Simulation summary

## hexagonal YPdAl (P-62m), (11-21) surface
r2SCAN meta-GGA results
remark: on the YPd side of (11−21), with the saddle 0.62 eV below the gas
DFT-r2SCAN reaction barrier for H2S dissociation starting from the free molecule and clean surface: 0.00 eV